Calculated properties

| formula | space group | functional | result |
|---|---|---|---|
| SrV2(P2O7)2 | P-1 | r2SCAN+U | one-dimensional rms displacement of Sr atoms at 298 K 0.122 Å; one-dimensional rms displacement of V atoms at 298 K 0.068 Å; one-dimensional rms displacement of P atoms at 298 K 0.070 Å; one-dimensional rms displacement of O atoms at 298 K 0.097 Å |
| willemite-type Zn2GeO4 | - | r2SCAN meta-GGA | one-dimensional rms displacement of Zn atoms at 298 K 0.092 Å; one-dimensional rms displacement of Ge atoms at 298 K 0.079 Å; one-dimensional rms displacement of O atoms at 298 K 0.104 Å |
| Gd3NiAlS7 | P63 | r2SCAN meta-GGA | one-dimensional rms displacement of Gd atoms at 298 K 0.090 Å; one-dimensional rms displacement of Ni atoms at 298 K 0.091 Å; one-dimensional rms displacement of Al atoms at 298 K 0.088 Å; one-dimensional rms displacement of S atoms at 298 K 0.090 Å |
| AgNiInF6 | P-31c | r2SCAN+U | one-dimensional rms displacement of Ag atoms at 298 K 0.129 Å; one-dimensional rms displacement of Ni atoms at 298 K 0.114 Å; one-dimensional rms displacement of In atoms at 298 K 0.116 Å; one-dimensional rms displacement of F atoms at 298 K 0.144 Å |
| Zn3ScAlO6 | R3m | r2SCAN meta-GGA | one-dimensional rms displacement of Zn atoms at 298 K 0.080 Å; one-dimensional rms displacement of Sc atoms at 298 K 0.068 Å; one-dimensional rms displacement of Al atoms at 298 K 0.064 Å; one-dimensional rms displacement of O atoms at 298 K 0.074 Å |
| Cu6TaNbS8 | P-4m2 | r2SCAN meta-GGA | one-dimensional rms displacement of Cu atoms at 298 K 0.121 Å; one-dimensional rms displacement of Ta atoms at 298 K 0.077 Å; one-dimensional rms displacement of Nb atoms at 298 K 0.077 Å; one-dimensional rms displacement of S atoms at 298 K 0.098 Å |
| Rb2Se2O7 | C2/c | r2SCAN meta-GGA | one-dimensional rms displacement of Rb atoms at 298 K 0.162 Å; one-dimensional rms displacement of Se atoms at 298 K 0.136 Å; one-dimensional rms displacement of O atoms at 298 K 0.185 Å |
| Sr3AgF7 | Cmcm | r2SCAN meta-GGA | one-dimensional rms displacement of Ag atoms at 298 K 0.177 Å; one-dimensional rms displacement of Sr atoms at 298 K 0.100 Å; one-dimensional rms displacement of F atoms at 298 K 0.128 Å |
| B2AsP | P-4m2 | r2SCAN meta-GGA | one-dimensional rms displacement of B atoms at 298 K 0.063 Å; one-dimensional rms displacement of As atoms at 298 K 0.052 Å; one-dimensional rms displacement of P atoms at 298 K 0.054 Å |
| La2P4O13 | C2/c | r2SCAN meta-GGA | one-dimensional rms displacement of La atoms at 298 K 0.076 Å; one-dimensional rms displacement of P atoms at 298 K 0.080 Å; one-dimensional rms displacement of O atoms at 298 K 0.110 Å |
| BaSrAuP | F-43m | r2SCAN+rVV10 | one-dimensional rms displacement of Ba atoms at 298 K 0.110 Å; one-dimensional rms displacement of Sr atoms at 298 K 0.117 Å; one-dimensional rms displacement of Au atoms at 298 K 0.138 Å; one-dimensional rms displacement of P atoms at 298 K 0.108 Å |
| SrZr4N6 | Cmcm | r2SCAN meta-GGA | one-dimensional rms displacement of Sr atoms at 298 K 0.070 Å; one-dimensional rms displacement of Zr atoms at 298 K 0.059 Å; one-dimensional rms displacement of N atoms at 298 K 0.068 Å |
| TiS3 | P21/m | r2SCAN+rVV10 | one-dimensional rms displacement of Ti atoms at 298 K 0.081 Å; one-dimensional rms displacement of S atoms at 298 K 0.098 Å |
| V2P | Pnma | r2SCAN meta-GGA | one-dimensional rms displacement of V atoms at 298 K 0.064 Å; one-dimensional rms displacement of P atoms at 298 K 0.062 Å |
| hexagonal MnInO3 | P63cm | r2SCAN+U | one-dimensional rms displacement of Mn atoms at 298 K 0.069 Å; one-dimensional rms displacement of In atoms at 298 K 0.068 Å; one-dimensional rms displacement of O atoms at 298 K 0.077 Å |
| Zr9S2 | I41/amd | r2SCAN meta-GGA | one-dimensional rms displacement of Zr atoms at 298 K 0.076 Å; one-dimensional rms displacement of S atoms at 298 K 0.076 Å |
| Ba2RhNbO6 | Fm-3m | r2SCAN meta-GGA | one-dimensional rms displacement of Ba atoms at 298 K 0.072 Å; one-dimensional rms displacement of Rh atoms at 298 K 0.048 Å; one-dimensional rms displacement of Nb atoms at 298 K 0.053 Å; one-dimensional rms displacement of O atoms at 298 K 0.076 Å |
| Na3TlBr6 | P21/c | r2SCAN+rVV10 | one-dimensional rms displacement of Na atoms at 298 K 0.212 Å; one-dimensional rms displacement of Tl atoms at 298 K 0.142 Å; one-dimensional rms displacement of Br atoms at 298 K 0.177 Å |
| K2HgCl4·H2O | Pbam | r2SCAN meta-GGA | one-dimensional rms displacement of K atoms at 298 K 0.169 Å; one-dimensional rms displacement of Hg atoms at 298 K 0.189 Å; one-dimensional rms displacement of O atoms at 298 K 0.194 Å; one-dimensional rms displacement of H atoms at 298 K 0.217 Å; one-dimensional rms displacement of Cl atoms at 298 K 0.166 Å |
| Cu2SnS3 | Cmc21 | r2SCAN meta-GGA | one-dimensional rms displacement of Cu atoms at 298 K 0.126 Å; one-dimensional rms displacement of Sn atoms at 298 K 0.097 Å; one-dimensional rms displacement of S atoms at 298 K 0.099 Å |
| Cr2Se3 | P-31c | r2SCAN meta-GGA | one-dimensional rms displacement of Cr atoms at 298 K 0.079 Å; one-dimensional rms displacement of Se atoms at 298 K 0.083 Å |
| Mg3Ni3MnO8 | R-3m | r2SCAN+U | one-dimensional rms displacement of Mg atoms at 298 K 0.067 Å; one-dimensional rms displacement of Ni atoms at 298 K 0.061 Å; one-dimensional rms displacement of Mn atoms at 298 K 0.051 Å; one-dimensional rms displacement of O atoms at 298 K 0.065 Å |
| GeSi2S6 | C2/c | r2SCAN meta-GGA | one-dimensional rms displacement of Ge atoms at 298 K 0.102 Å; one-dimensional rms displacement of Si atoms at 298 K 0.097 Å; one-dimensional rms displacement of S atoms at 298 K 0.123 Å |
| LaIn3 | Pm-3m | r2SCAN meta-GGA | one-dimensional rms displacement of La atoms at 298 K 0.085 Å; one-dimensional rms displacement of In atoms at 298 K 0.118 Å |
| ordered KTe0.5S1.5 | P21/c | r2SCAN+rVV10 | one-dimensional rms displacement of K atoms at 298 K 0.168 Å; one-dimensional rms displacement of Te atoms at 298 K 0.152 Å; one-dimensional rms displacement of S atoms at 298 K 0.162 Å |
| Mn3TeO6 | R-3 | r2SCAN+U | one-dimensional rms displacement of Mn atoms at 298 K 0.080 Å; one-dimensional rms displacement of Te atoms at 298 K 0.060 Å; one-dimensional rms displacement of O atoms at 298 K 0.086 Å |
| AuIn5Te8 | C2 | r2SCAN+rVV10 | one-dimensional rms displacement of Au atoms at 298 K 0.191 Å; one-dimensional rms displacement of In atoms at 298 K 0.135 Å; one-dimensional rms displacement of Te atoms at 298 K 0.132 Å |
| Hf6Ni16Ge7 | Fm-3m | r2SCAN meta-GGA | one-dimensional rms displacement of Hf atoms at 298 K 0.064 Å; one-dimensional rms displacement of Ni atoms at 298 K 0.070 Å; one-dimensional rms displacement of Ge atoms at 298 K 0.065 Å |
| Na6Be8O11 | P-1 | r2SCAN meta-GGA | one-dimensional rms displacement of Na atoms at 298 K 0.137 Å; one-dimensional rms displacement of Be atoms at 298 K 0.090 Å; one-dimensional rms displacement of O atoms at 298 K 0.100 Å |
| Sm2OS2 | P21/c | r2SCAN meta-GGA | one-dimensional rms displacement of Sm atoms at 298 K 0.077 Å; one-dimensional rms displacement of O atoms at 298 K 0.080 Å; one-dimensional rms displacement of S atoms at 298 K 0.087 Å |
| TiCuGe | Pnma | r2SCAN meta-GGA | one-dimensional rms displacement of Ti atoms at 298 K 0.074 Å; one-dimensional rms displacement of Cu atoms at 298 K 0.085 Å; one-dimensional rms displacement of Ge atoms at 298 K 0.074 Å |
| La2ZnMnO6 | P21/c | r2SCAN+U | one-dimensional rms displacement of La atoms at 298 K 0.073 Å; one-dimensional rms displacement of Zn atoms at 298 K 0.070 Å; one-dimensional rms displacement of Mn atoms at 298 K 0.056 Å; one-dimensional rms displacement of O atoms at 298 K 0.085 Å |